## Ti5C4H (I4/m)
phonons alone in r2SCAN, at 300 K results
electron λ_mfp (300 K, r2SCAN): 5.4 nm